{"compound": "BaAg3S3", "space_group": "No. 176", "method": "r2SCAN+rVV10", "formation energy [eV/atom]": -0.68}
{"compound": "η-Nb3Cr3C", "method": "DFT (r2SCAN)", "formation energy [eV/atom]": -0.11}
{"compound": "Zr5C3N2", "space_group": "I4/mmm", "method": "DFT (r2SCAN)", "formation energy [eV/atom]": -1.43}
{"compound": "In2TiF6", "space_group": "No. 12", "method": "r2SCAN+U+rVV10", "formation energy [eV/atom]": -2.86}